Computed values

r2SCAN+rVV10 predicts that Rb3YPu2S6 (C2/m) has an average electron effective mass of 39.00 m_e.